L11 PtCu (R-3m), (0001) surface by DFT (r2SCAN) → surface energy γ 1.71 J/m2
KV(SO4)2 (C2/m) by hybrid DFT (HSE06) → calculated bandgap energy 3.22 eV
Ca4CrN4 (Pnma) by DFT (r2SCAN) → E above hull 48 meV atom⁻¹, cohesive energy Ec 4.49 eV per atom, calculated density 3.00 g/cc
Hf5Ge3 (P63/mcm) by DFT (r2SCAN) → Drude plasma frequency in the a direction 2.6 eV, c-axis plasma frequency 3.9 eV
K6H3ClF2 (C2/m) by r²SCAN shifted to the HSE06 gap → direct-transition absorption onset at α = 1 × 10⁴ cm⁻¹ 5.36 eV, calculated offset of the absorption onset above the band gap 0.73 eV, direct-transition absorption onset at α = 10 × 10⁴ cm⁻¹ 5.49 eV, α_direct at λ = 589 nm 0.00 per μm, ideal PCE at 0.5 μm absorber thickness (direct transitions only) 0.0 %
NbPdSi (Pnma) by DFT (r2SCAN) → g(EF) 0.55 per eV per atom
Sr2RhZn (R3m) by DFT-PBEsol → DOS within ~0.2 eV of EF 0.713 states/eV per atom, G_Hill 10.27 GPa, Young's modulus (Voigt–Reuss–Hill average) 27.23 GPa, elastic stiffness c11 67.45 GPa, elastic stiffness c12 35.67 GPa, elastic stiffness c13 9.89 GPa
Bi4(BO3)4(O2) (P-1) by hybrid DFT (HSE06) → calculated Eg (direct) 2.90 eV, calculated Eg^SOC 2.87 eV
Ba4Ga2O7 (P21/c), magnesium substitutional on gallium, Wyck. 4e, frac. coords [0.07, 0.07, 0.2] by hybrid DFT (HSE06) → (+/-) CTL above the VBM 1.45 eV, (+/-) CTL below the CBM 3.60 eV
Ni3Au2Zn3 (P-4m2), +1.5% axial strain along [001] at fixed cross-section by DFT (r2SCAN) → DOS within ~0.2 eV of EF 0.394 states/eV per atom, E_strain 1.790 meV atom⁻¹, longitudinal stress in uniaxial tension (+) or compression (−) 2.975 GPa
Fm-3m NiSi2(111) on R-3m KNdTe2(10-14) by r²SCAN+rVV10 (remark: this method failed a lab check: work of separation) → interfacial work of separation 0.67 J/m2
HfMo2Al2 (P4/mbm) by DFT (r2SCAN) → E_form -0.29 eV per atom